Computed values

crystal & space group & method & remark & result \\
\hline
Ca4CuSe5 & Immm & PBEsol & - & unit-cell volume (Z = 2) 473.1 Å³; volume per atom 23.66 Å³ \\
LaCoO3 & Imma & HISS & - & conventional cell volume 215.4 Å³; number of atoms in the cell 20 \\
Ac2Cu2O5 & Ima2 & r²SCAN+U & - & unit-cell volume (Z = 4) 509.0 Å³ \\
SnPb2GeSe8 & P2/m & rVV10 & - & volume of the conventional unit cell 353.4 Å³; number of formula units Z 1 \\
defect chalcopyrite ZnIn2Se4 & - & r2SCAN & - & volume of the unit cell (14 atoms) 384.4 Å³ \\
Zr5Fe4Rh & P4/mmm & r2SCAN & - & unit-cell volume 168.3 Å³; number of atoms in the cell 10 \\
Li2SnO3 & Cmc2_1 & rigid-ion Morse (force field) & doubtful: it relaxed to a cell whose proportions differ from the given one's by over 8% & volume of the conventional unit cell 285.2 Å³; number of formula units Z 4 \\
Ag3AsO3 & R3c & MACE-MPA-0 (machine-learned potential) & - & unit cell volume (hexagonal axes) 617.4 Å³; number of atoms in the cell 42 \\